Computed values

Task: estimate the r²SCAN + SOC result for MnRhP2 (manganese rhodium phosphide) [Pmc21, orthorhombic].
Answer: μ_orb of Rh (spins ∥ a) 0.003 μB and μ_orb of Rh (spins ∥ b) 0.000 μB

Task: estimate the r²SCAN + SOC result for perovskite CuSeO3.
Answer: μ_orb of Cu (spins ∥ a) 0.029 μB and μ_orb of Cu (spins ∥ b) 0.043 μB

Task: estimate the r²SCAN + SOC result for Cu3NiSe4 [P-43m].
Answer: copper orbital moment m_orb for S ∥ c 0.011 μB, nickel orbital moment m_orb for S ∥ c 0.075 μB, selenium orbital moment m_orb for S ∥ c -0.005 μB, μ_orb of Cu (spins ∥ a) 0.008 μB and μ_orb of Ni (spins ∥ a) 0.080 μB

Task: estimate the r²SCAN + SOC result for CrMn2CoN (chromium manganese cobalt nitride) [P4/mmm, tetragonal].
Answer: μ_orb of Cr (spins ∥ a) -0.015 μB and μ_orb of Co (spins ∥ a) 0.079 μB

Q: What does r²SCAN + SOC give for the Ti-Mn-Pt-Ga compound TiMnPtGa [F-43m, cubic]?
A: The platinum orbital moment m_orb for S ∥ c is 0.020 μB and the μ_orb of Pt (spins ∥ a) is -0.007 μB.

Task: estimate the r²SCAN + SOC result for L12 MnPt3.
Answer: μ_orb of Mn (spins ∥ a) 0.009 μB and μ_orb of Pt (spins ∥ a) 0.009 μB

Q: What does r²SCAN + SOC give for Mn3RuS6 (manganese ruthenium sulfide) [R-3, rhombohedral]?
A: The ruthenium orbital moment m_orb for S ∥ c is -0.004 μB, the sulfur orbital moment m_orb for S ∥ c is 0.002 μB, the μ_orb of Ru (spins ∥ a) is 0.015 μB and the μ_orb of S (spins ∥ a) is 0.002 μB.

Task: estimate the r²SCAN + SOC result for LaMn6Sn4Ge2 [P6/mmm].
Answer: lanthanum orbital moment m_orb for S ∥ c -0.004 μB

Task: estimate the r²SCAN + SOC result for the Sc-Co-Ir compound ScCoIr [Imma, orthorhombic].
Answer: cobalt orbital moment m_orb for S ∥ c 0.088 μB

Q: What does r²SCAN + SOC give for Fe2NiB (iron nickel boride) [I-4, tetragonal]?
A: The nickel orbital moment m_orb for S ∥ c is 0.035 μB and the μ_orb of Ni (spins ∥ a) is 0.036 μB.

Task: estimate the r²SCAN + SOC result for VMnAs (vanadium manganese arsenide) [Pnma, orthorhombic].
Answer: μ_orb of V (spins ∥ b) -0.028 μB and μ_orb of V (spins ∥ a) -0.026 μB

Task: estimate the r²SCAN + SOC result for the Sc-Ru-Zn-Ga compound ScRu4ZnGa2 [P4/mmm, tetragonal].
Answer: scandium orbital moment m_orb for S ∥ c -0.002 μB and μ_orb of Sc (spins ∥ a) -0.003 μB

Q: What does r²SCAN + SOC give for the W-Fe-Pd compound WFePd6 [P4/mmm, tetragonal]?
A: The μ_orb of W (spins ∥ b) is -0.046 μB.

Task: estimate the r²SCAN + SOC result for the Zr-Mn-Rh-Ir compound ZrMnRhIr [F-43m, cubic].
Answer: μ_orb of Mn (spins ∥ a) 0.018 μB, μ_orb of Rh (spins ∥ a) 0.023 μB and μ_orb of Ir (spins ∥ a) 0.039 μB

Q: What does r²SCAN + SOC give for the Ni-Pd-Pt compound Ni2PdPt [Pmmm, orthorhombic]?
A: The palladium orbital moment m_orb for S ∥ c is 0.033 μB and the μ_orb of Pt (spins ∥ a) is 0.136 μB.

Q: What does r²SCAN + SOC give for Fe2CoPtN (iron cobalt platinum nitride) [P4/mmm, tetragonal]?
A: The platinum orbital moment m_orb for S ∥ c is 0.110 μB, the nitrogen orbital moment m_orb for S ∥ c is 0.003 μB and the μ_orb of Co (spins ∥ a) is 0.052 μB.

Q: What does r²SCAN + SOC give for the Co-Pd-Cu compound CoPd3Cu2 [P4/mmm, tetragonal]?
A: The cobalt orbital moment m_orb for S ∥ c is 0.111 μB and the μ_orb of Co (spins ∥ a) is 0.089 μB.

Q: What does r²SCAN + SOC give for cubic antiperovskite Mn3CuN?
A: The μ_orb of Cu (spins ∥ a) is 0.018 μB.

Q: What does r²SCAN + SOC give for VHO [F-43m, cubic]?
A: The μ_orb of V (spins ∥ a) is -0.021 μB.

Task: estimate the r²SCAN + SOC result for the Mo-Cr-Rh compound MoCr3Rh4 [I4/mmm, tetragonal].
Answer: rhodium orbital moment m_orb for S ∥ c 0.005 μB, μ_orb of Mo (spins ∥ a) -0.021 μB and μ_orb of Rh (spins ∥ a) 0.004 μB

Q: What does r²SCAN + SOC give for the Nb-Mn-Co-Ir compound NbMnCoIr [Pmmm, orthorhombic]?
A: The niobium orbital moment m_orb for S ∥ c is 0.007 μB and the cobalt orbital moment m_orb for S ∥ c is 0.054 μB.

Task: estimate the r²SCAN + SOC result for Mn2CoRu [Imm2].
Answer: μ_orb of Co (spins ∥ a) 0.053 μB, μ_orb of Ru (spins ∥ a) 0.038 μB and μ_orb of Co (spins ∥ b) 0.055 μB

Q: What does r²SCAN + SOC give for CaAg2GaF8 (calcium silver gallium fluoride) [P2/m, monoclinic]?
A: The μ_orb of Ag (spins ∥ b) is 0.040 μB and the local orbital moment on Ag with [0.56 0 1] as the spin quantisation axis is 0.047 μB.

Task: estimate the r²SCAN + SOC result for AgMnF6 (silver manganese fluoride) [P-1, triclinic].
Answer: local orbital moment on Ag with [0.46 0.43 1] as the spin quantisation axis 0.058 μB, local orbital moment on Mn with [0.46 0.43 1] as the spin quantisation axis -0.017 μB, local orbital moment on Ag with [1 0.53 −0.97] as the spin quantisation axis 0.068 μB and local orbital moment on Mn with [1 0.53 −0.97] as the spin quantisation axis -0.018 μB